Calculated properties

With revPBE+D3, we obtain for Co3CeB2 (P6/mmm, #191) a spin moment per Ce atom of 0.00 Bohr magnetons and a spin moment per Co atom of 0.00 Bohr magnetons.